First-principles data

## Zr3Cu4Zn2 [P-3m1]
r²SCAN results
unit-cell volume: 141.4 Å³
number of atoms in the cell: 9

## Tb2Ni2Cd3 [Cmmm, No. 65]
r²SCAN results
volume of the conventional unit cell: 287.8 Å³
number of formula units Z: 2

## CoNiGe2 [P21/m]
PET-OMat-S (machine-learned potential) results
volume of the unit cell: 104.7 Å³
number of formula units Z: 2

## VGeO4 [I41md]
GGA-PBEsol results
unit cell volume: 230.1 Å³
number of formula units Z: 4

## simple cubic Sn
r²SCAN results
unit cell volume (1 atom): 28.57 Å³

## ZrTiTe3 [P2_1/m, No. 11]
SOGGA results
volume of the unit cell (10 atoms): 247.2 Å³
volume per atom: 24.72 Å³

## InGa3Tl4Se8 [P3m1, No. 156]
r2SCAN+D3(BJ) results
volume of the conventional unit cell: 450.2 Å³
number of formula units Z: 1
volume per atom: 28.14 Å³

## Ga2Sn4BiAs [C2, No. 5]
r²SCAN results
unit-cell volume: 503.4 Å³
number of atoms in the cell: 16

## CdHg2ZnTeS3 [Amm2]
GGA-PBEsol results
cell volume: 411.1 Å³
number of formula units Z: 2

## Sc4SnN2S [P-6m2, No. 187]
vdW-DF2 results
unit cell volume (8 atoms): 133.6 Å³
volume per atom: 16.70 Å³

## BaMgCu [P4/nmm, No. 129]
r2SCAN+rVV10 results
unit cell volume: 175.9 Å³
number of formula units Z: 2

## AlBNP [P-6m2, No. 187]
rev-vdW-DF2 results
cell volume (Z = 1): 62.51 Å³

## In2TeO [Ama2, No. 40]
LDA results
conventional cell volume (32 atoms): 765.0 Å³

## GaGeSbSe4 [R3m, No. 160]
rVV10 results
unit cell volume (hexagonal axes, Z = 3): 530.5 Å³

## PdCoSi [Amm2, No. 38]
PET-OMat-S (machine-learned potential) results
cell volume: 235.1 Å³
number of atoms in the cell: 18
volume per atom: 13.06 Å³

## HfWAl [P-6m2]
PET-OMat-S (machine-learned potential) results
unit cell volume (Z = 1): 53.69 Å³
volume per atom: 17.90 Å³

## TiNbSi2 [Pmmm]
r²SCAN results
volume of the conventional unit cell (4 atoms): 60.44 Å³
volume per atom: 15.11 Å³

## ordered Sn0.5Ge0.5O2 [P2_1/c, No. 14]
rigid-ion Morse (force field) results
cell volume V (12 atoms): 127.4 Å³

## Ti5Bi [Cmmm, No. 65]
r²SCAN results
conventional cell volume (12 atoms): 222.7 Å³

## InAlAsSb [P3m1]
GGA-PBEsol results
unit cell volume: 114.7 Å³
number of formula units Z: 1
volume per atom: 28.68 Å³

## Cd3SnSeTe3 [R3m, No. 160]
GGA-PBEsol results
conventional cell volume (hexagonal axes, Z = 3): 831.1 Å³
volume per atom: 34.63 Å³

## Y4BSe2S [Cmmm]
HSE results
unit cell volume: 356.7 Å³
number of atoms in the cell: 16

## TaVC2 [P4/mmm, No. 123]
PET-MAD-S 1.6 (machine-learned potential) results
unit cell volume (Z = 1): 40.71 Å³

## Cr3Ni2Ge [I-42d, No. 122]
GGA-PBE results
cell volume V: 619.7 Å³
number of formula units Z: 8
volume per atom: 12.91 Å³

## HgIn2Se4 [C2, No. 5]
r²SCAN results
cell volume: 412.4 Å³
number of atoms in the cell: 14

## Cd2Co3O8 [R-3m, No. 166]
r²SCAN results
unit cell volume (hexagonal axes): 425.1 Å³
number of formula units Z: 3

## Ir2Cu5 [R-3m, No. 166]
r²SCAN results
volume of the unit cell (hexagonal axes, 21 atoms): 264.9 Å³

## Mg4As2O [Pnma, No. 62]
r2SCAN+rVV10 results
unit cell volume (Z = 4): 564.5 Å³

## CaBeNH [P3m1, No. 156]
GGA-PBEsol results
unit-cell volume: 40.18 Å³
number of formula units Z: 1

## AlTi [Cmme, No. 67]
LDA results
conventional cell volume (Z = 4): 125.3 Å³

## Cs2HgCl4 [Ama2, No. 40]
r²SCAN results
volume of the unit cell (28 atoms): 1075 Å³

## La2InTe [P4/mmm]
TM results
volume of the unit cell: 135.0 Å³
number of formula units Z: 1